Calculated properties

Compound & Space group & System & Functional & Remark & Result \\
\hline
triclinic CaGe$_2$O$_5$ & - & Cl$_{O}$ center, site 2i at 0.38 0.23 0.07, in the growth that favours it most & r2SCAN with HSE06 band edges & - & formation energy with Fermi level at valence band top (charge -1) 6.92 eV \\
elpasolite Cs2NaScF6 & Fm-3m & Na vacancy, in the growth that favours it most & r2SCAN with HSE06 band edges & further charges may be stable & formation energy with Fermi level at valence band top (charge +1) 1.94 eV; formation energy with Fermi level at valence band top (charge 0) 1.23 eV; formation energy with Fermi level at valence band top (charge -1) 3.39 eV \\
Ag$_2$CaO$_4$ & I4$_1$/a & Ag$_{i}$ center, in equilibrium with the phases into which the crystal would decompose & r2SCAN with HSE06 band edges & further charges may be stable & formation energy with Fermi level at valence band top (charge +3) -0.31 eV; formation energy with Fermi level at valence band top (charge +2) 0.23 eV; formation energy with Fermi level at valence band top (charge +1) 1.53 eV \\
MoSe$_4$Te$_2$W$_2$ & P$\bar{6}$m2 & V$_{Te}$ center, in the growth that favours it most & r2SCAN+rVV10 with HSE06 band edges & - & formation energy with Fermi level at valence band top (charge 0) 1.57 eV; formation energy with Fermi level at valence band top (charge -1) 2.82 eV; formation energy with Fermi level at valence band top (charge -2) 3.99 eV \\
wurtzite-stannite Ag$_2$HgSe$_4$Sn & - & Al$_{Sn}$ center, in the growth that favours it most & r2SCAN+rVV10 with HSE06 band edges & further charges may be stable & formation energy with Fermi level at valence band top (charge +1) 1.13 eV; formation energy with Fermi level at valence band top (charge -1) 0.64 eV \\
Ca$_2$O$_8$Zr$_3$ & C2/m & Ca$_{Zr}$ center, site 2a at 0 0 0, in the growth that favours it most & r2SCAN with HSE06 band edges & further charges may be stable & formation energy with Fermi level at valence band top (charge 0) 3.94 eV; formation energy with Fermi level at valence band top (charge -1) 4.92 eV; formation energy with Fermi level at valence band top (charge -2) 6.32 eV \\
PRuS & P2$_1$/c & N$_{S}$ center, in the growth that favours it most & r2SCAN with HSE06 band edges & - & formation energy with Fermi level at valence band top (charge +3) 3.09 eV; formation energy with Fermi level at valence band top (charge +2) 2.63 eV; formation energy with Fermi level at valence band top (charge +1) 2.33 eV; formation energy with Fermi level at valence band top (charge -1) 3.39 eV \\
DyO$_2$Rb & R$\bar{3}$m & V$_{Dy}$ center, in the growth that favours it most & r2SCAN with HSE06 band edges & - & formation energy with Fermi level at valence band top (charge 0) 5.12 eV; formation energy with Fermi level at valence band top (charge -2) 7.04 eV; formation energy with Fermi level at valence band top (charge -3) 9.06 eV \\
AgInMg$_2$S$_4$ & I$\bar{4}$2m & F$_{S}$ center, in the growth that favours it most & r2SCAN with HSE06 band edges & further charges may be stable & formation energy with Fermi level at valence band top (charge +1) 0.21 eV; formation energy with Fermi level at valence band top (charge 0) 2.09 eV; formation energy with Fermi level at valence band top (charge -1) 3.93 eV \\
B$_2$O$_4$Sr & Pbcn & N$_{O}$ center, site 8d at 0.21 0.35 0.15, in the growth that favours it most & r2SCAN with HSE06 band edges & - & formation energy with Fermi level at valence band top (charge +1) 1.65 eV; formation energy with Fermi level at valence band top (charge 0) 2.38 eV; formation energy with Fermi level at valence band top (charge -1) 5.38 eV \\
In$_2$SeTe$_2$ & Cc & Se$_{i}$ center, in the growth that favours it most & r2SCAN+rVV10 with HSE06 band edges & - & formation energy with Fermi level at valence band top (charge 0) 1.29 eV; formation energy with Fermi level at valence band top (charge -1) 3.24 eV; formation energy with Fermi level at valence band top (charge -2) 4.67 eV \\
h-BN & P6$_3$/mmc & As$_{N}$ center, in the growth that favours it most & r2SCAN+rVV10 with HSE06 band edges & further charges may be stable & formation energy with Fermi level at valence band top (charge +1) 3.40 eV; formation energy with Fermi level at valence band top (charge 0) 4.19 eV; formation energy with Fermi level at valence band top (charge -1) 9.13 eV; formation energy with Fermi level at valence band top (charge -2) 14.66 eV \\